{"compound": "Cu3Rh2Mo3", "space_group": "P-4m2, tetragonal", "method": "DFT-HSE06", "cell volume V [Å³]": 109.5, "number of atoms in the cell": 8}